cubic Ga3BAs4 (space group P-43m, no. 215) by TPSS → mixing energy relative to GaAs and BAs in the F-43m structure 112.5 meV atom⁻¹